Calculated properties

Crystal; Space group; Functional; Result
delafossite CuInO2; -; r²SCAN+D3(BJ); "unit cell volume (hexagonal axes) 162.4 Å³; number of formula units Z 3; volume per atom 13.53 Å³"
TmS; Fm-3m; r²SCAN+rVV10; volume of the unit cell (8 atoms) 156.2 Å³